Computed values

Crystal & Symmetry & Theory & Bulk modulus K [GPa] \\
\hline
Sr4Pt2Au & R-3m & r2SCAN & 42 \\